Calculated properties

Mn2FeGaO6 [P1]; r2SCAN+U; mean electron mass: 1.60 m_e
LaPuBr5 [P21/m]; r2SCAN+rVV10; mean electron mass: 3.20 m_e
C18H16N2O6 [P-1]; r2SCAN+rVV10; mean electron mass: 8.30 m_e
C14H14S2 [P2_1/c]; r2SCAN+rVV10; mean electron mass: 3.50 m_e
KNaSe [P4/nmm]; LDA; mean electron mass: 0.23 m_e
RuHCl5 [C2/c]; r2SCAN+rVV10; mean electron mass: 8.10 m_e
rubidium tetraperoxoniobate (Rb3Nb(O2)4) [I-42m]; r2SCAN; mean electron mass: 3.10 m_e
Hf3TiS8 [R-3m]; LDA (remark: doubtful: the gap is so narrow that the bands may be inverted); mean electron mass: 0.43 m_e